Calculated properties

MoScSr<sub>2</sub>O<sub>6</sub> (P2<sub>1</sub>/c)
functional: r2SCAN+U
site moments (Mo): 0.53 μB